| Crystal | Space group | Case | measured | Theory | Remark | Result |
|---|---|---|---|---|---|---|
| hexagonal BaPt3Zn2 | P6/mmm | - | - | r²SCAN, harmonic | - | high-to-low edge ratio of the lowest-lying vibrational band gap at the r2SCAN level (1 if no gap opens) 1.24; phonon zero-point energy computed with the r2SCAN functional 22.6 meV/atom; r2SCAN phonon entropy S_ph(298 K) 247.8 J/(mol K) |
| KInTe2 | I4/mcm | - | - | r²SCAN+rVV10 | - | vibrational contribution to the entropy at 50 K 36.4 J/(mol K); vibrational contribution to the entropy at 100 K 84.8 J/(mol K); vibrational contribution to the entropy at 200 K 146.8 J/(mol K); vibrational contribution to the entropy at 298 K 185.6 J/(mol K); vibrational contribution to the entropy at 600 K 254.4 J/(mol K); vibrational contribution to the entropy at 1000 K 305.2 J/(mol K) |
| AlNb4 | I4/m | on the lattice of AlW4 | - | PBEsol+DMFT | - | Sommerfeld constant 12.250 mJ/(mol K²) |
| HfRu3C | Pm-3m | - | - | DFT-r2SCAN | - | E_hull 36 meV/atom; cohesive energy (E_coh) 6.97 eV/atom; density of states at the Fermi level 0.26 per eV per atom; unrenormalized Sommerfeld coefficient γ_0 3.10 mJ/(mol K²); D_calc 12.25 g/cc; formation energy per atom including spin-orbit coupling -0.396 eV/atom |
| NbBSe | R-3m | - | - | PBEsol+DMFT | - | Sommerfeld constant 1.779 mJ/(mol K²) |
| triclinic La6FeCoC8 | P-1 | - | - | PBEsol+DMFT | - | Sommerfeld constant 28.88 mJ/(mol K²) |
| tetragonal YNi4Ge2 | P42/mnm | - | - | DFT-r2SCAN | - | E_hull 28 meV/atom; cohesive energy (E_coh) 4.87 eV/atom; density of states at the Fermi level 0.82 per eV per atom; unrenormalized Sommerfeld coefficient γ_0 13.51 mJ/(mol K²); D_calc 7.99 g/cc |
| Sc12Co6Pd | Im-3 | - | - | DFT-r2SCAN | - | E_hull 86 meV/atom; cohesive energy (E_coh) 4.46 eV/atom; density of states at the Fermi level 0.77 per eV per atom; unrenormalized Sommerfeld coefficient γ_0 34.8 mJ/(mol K²); D_calc 4.70 g/cc |
| Pd2Pt2Al | I4/mmm | - | - | PBEsol+DMFT | - | Sommerfeld constant 11.830 mJ/(mol K²) |
| triclinic V2Se3 | P-1 | - | - | PBEsol+DMFT | not the ground state | Sommerfeld constant 61.00 mJ/(mol K²) |
| cubic Laves phase UOs2 | - | - | density 19.42 g/cm³ (MgCu2 type (C15), 297 K, X-ray powder diffraction) | DFT-r2SCAN | - | E_hull 42 meV/atom; cohesive energy (E_coh) 7.37 eV/atom; density of states at the Fermi level 1.27 per eV per atom; unrenormalized Sommerfeld coefficient γ_0 9.00 mJ/(mol K²); D_calc 19.3 g/cc; formation energy per atom including spin-orbit coupling -0.226 eV/atom |
| cubic ordered Mg0.25Zn0.75Se | P-43m | - | - | DFT-r2SCAN | - | C_v(50 K) 16.0 J/(mol K); C_v(100 K) 32.0 J/(mol K); C_v(200 K) 43.8 J/(mol K); C_v(298 K) 47.0 J/(mol K); C_v(600 K) 49.2 J/(mol K); C_v(1000 K) 49.6 J/(mol K) |
| HgGa2Se2 | R-3m | - | - | r²SCAN+rVV10 | At 298 K the displacement of Hg is too large for harmonic theory to hold | vibrational contribution to the entropy at 50 K 62.5 J/(mol K); vibrational contribution to the entropy at 100 K 112.5 J/(mol K); vibrational contribution to the entropy at 200 K 183.0 J/(mol K); vibrational contribution to the entropy at 298 K 229.5 J/(mol K); vibrational contribution to the entropy at 600 K 314.5 J/(mol K); vibrational contribution to the entropy at 1000 K 377.5 J/(mol K) |
| S phase (MgCuAl2) | - | - | - | DFT-r2SCAN | - | vibrational contribution to the entropy at 50 K 5.6 J/(mol K); vibrational contribution to the entropy at 100 K 27.2 J/(mol K); vibrational contribution to the entropy at 200 K 73.2 J/(mol K); vibrational contribution to the entropy at 298 K 107.6 J/(mol K); vibrational contribution to the entropy at 600 K 174.0 J/(mol K); vibrational contribution to the entropy at 1000 K 224.0 J/(mol K) |
| monoclinic Sr5Ru2N6 | C2/c | - | - | DFT-r2SCAN | - | E_hull 58 meV/atom; cohesive energy (E_coh) 4.48 eV/atom; density of states at the Fermi level 0.43 per eV per atom; unrenormalized Sommerfeld coefficient γ_0 13.3 mJ/(mol K²); D_calc 5.24 g/cc |
| hexagonal Sc4Pt2Sn | P63/mmc | - | - | DFT-r2SCAN | - | E_hull 83 meV/atom; cohesive energy (E_coh) 5.37 eV/atom; density of states at the Fermi level 0.39 per eV per atom; unrenormalized Sommerfeld coefficient γ_0 6.51 mJ/(mol K²); D_calc 8.07 g/cc; formation energy per atom including spin-orbit coupling -0.974 eV/atom |